Simulation summary

Formula, Symmetry, Method, Result
potassium hexafluoroantimonate, Fm-3m, r2SCAN+SOC, conventional cell volume 730.8 Å³; number of formula units Z 4
SiO2, Pccn, non-SCC DFTB (tight binding), conventional cell volume 313.2 Å³; number of formula units Z 8
Hf6P3Se4S2, C2/m, rev-vdW-DF2, conventional cell volume (30 atoms) 637.5 Å³
RbAlTe2, I-4m2, r2SCAN+rVV10, conventional cell volume (Z = 2) 272.9 Å³
CaSnO3, Pnma, r2SCAN0, conventional cell volume (Z = 4) 242.4 Å³
W5Mn2B13, P-6m2, r2SCAN, conventional cell volume (Z = 1) 185.8 Å³
TaIrRhNi, Pmmm, SevenNet-l3i5 (machine-learned potential), conventional cell volume (Z = 1) 57.12 Å³
Al4P2AsSb, R3m, PBEsol+D3, conventional cell volume (hexagonal axes) 551.6 Å³; number of formula units Z 3
AlB3N4, Pmm2, LDA, conventional cell volume 80.37 Å³; number of formula units Z 1
Mg3Hg4Se7, R3m, r2SCAN, "conventional cell volume (hexagonal axes, Z = 3) 1182 Å³"
Cd2ZnSe3, P31m, Stillinger-Weber (force field), conventional cell volume 311.4 Å³; number of atoms in the cell 12
C12H16CdN2Se8, C2/m, r2SCAN+D3(BJ), conventional cell volume 1167 Å³; number of atoms in the cell 78
Sc5Ru4Pt, P4/mmm, r2SCAN, conventional cell volume (10 atoms) 165.2 Å³
V5CN4, R-3m, PBEsol, "conventional cell volume (hexagonal axes, Z = 3) 255.4 Å³"
Ta2Pd2C, P-3m1, r2SCAN, conventional cell volume 72.50 Å³; number of formula units Z 1; volume per atom 14.50 Å³
Sc3AlGa2N6, C2/m, PET-OMAD-S (machine-learned potential), conventional cell volume 242.3 Å³; number of formula units Z 2; volume per atom 10.09 Å³
La4PtIn12, Im-3m, r2SCAN, conventional cell volume 882.6 Å³; number of atoms in the cell 34
Co3Zn2Sn, P-3m1, optPBE-vdW, conventional cell volume (6 atoms) 78.70 Å³
KLi2As, R3m, BLYP, conventional cell volume (hexagonal axes) 322.1 Å³; number of formula units Z 3
ordered Rb0.5Li0.5YGeS3, P2_1/m, r2SCAN+rVV10, conventional cell volume (24 atoms) 600.2 Å³
Ga5AlSb6, Cm, r2SCAN, conventional cell volume 696.0 Å³; number of formula units Z 2
InBi2O4Br, P4/mmm, PBEsol, conventional cell volume 132.6 Å³; number of atoms in the cell 8
1T-tantalum diselenide, -, BEEF-vdW, conventional cell volume (Z = 1) 71.04 Å³; volume per atom 23.68 Å³
Al3Ga2P3As2, R3m, LDA, conventional cell volume (hexagonal axes) 624.6 Å³; number of formula units Z 3